DFT results

crystal	space group	method	mean surface energy of the equilibrium shape [J/m²]	share of the equilibrium shape on its main form of face [%]	flatness of the equilibrium shape	elongation of the equilibrium shape	sphericity of the equilibrium shape	formation energy of a 5 nm particle [eV per atom]
Ga1 Nb1 Si1	Cmcm, orthorhombic	r2SCAN	1.81	25	1.001	1.1	0.96	-0.263